Simulation summary

HSE03 gives WTaNbMo3 (Cmm2) a volume of the conventional unit cell (12 atoms) of 194.5 Å³.